First-principles data

Task: estimate the TASK result for Sc4Te3Se (space group Cmmm) (+2.4% uniaxial strain along [100]).
Answer: density of states within about 0.2 eV of the Fermi energy 0.591 states/eV per atom

Q: What does r²SCAN give for InFe3 (space group Pm-3n)?
A: The density of states within about 0.2 eV of the Fermi energy is 0.622 states/eV per atom, the spin polarization near the Fermi level is -35.25 % and the largest atomic spin magnetic moment is 2.806 μB.